First-principles data

crystal & space group & case & method & result \\
\hline
rhombohedral Co5Pd2Ni & R3m & - & r2SCAN & DOS near E_F (about ±0.4 eV) 0.940 states/eV per atom; degree of spin polarisation around E_F -69.60 %; maximum spin magnetic moment on a single atom 1.974 μ_B \\
MnF2 & Pbcn & - & r2SCAN+U & shortest Mn–F distance 2.08 angstrom \\
orthorhombic Ti3Ir2Cu & Cmmm & - & r2SCAN & ω_p 3.42 eV; root-mean-square Fermi velocity 3.78 ×10⁵ m/s; resistivity–mean free path product (ρλ) 16.7 ×10⁻¹⁶ Ω m²; minimum plasma frequency 2.89 eV; maximum plasma frequency 3.98 eV; resistivity–mean free path product along the best axis 13.1 ×10⁻¹⁶ Ω m² \\
Zr3Te2S4 & P3m1 & - & r2SCAN+rVV10 & imaginary part of the interband dielectric function at 3 eV 8.6; imaginary part of the interband dielectric function at 5 eV 7.9 \\
tetragonal Zr3GeO8 & I-42m & Zr-site Re (Re_Zr) (4-fold site), 16.7% Re-doped & r2SCAN & calculated largest energy gap near the Fermi level 1.442 eV; calculated energy of the lowest unoccupied state relative to the highest occupied state 1.442 eV \\
trigonal Ti2Rh3Cu & P-3m1 & - & PET-OMat-S (machine-learned potential) & K_0 185 GPa \\
beta-zinc molybdate (111) & - & O-terminated, with O beneath & r2SCAN & perpendicular relaxation of the outermost oxygen atoms away from the slab's central plane 0.14 angstrom \\
orthorhombic Au3Zn2 & Fdd2 & - & r2SCAN & mean Bader atomic volume of gold 19.1 Å^3; mean Bader atomic volume of zinc 11.7 Å^3 \\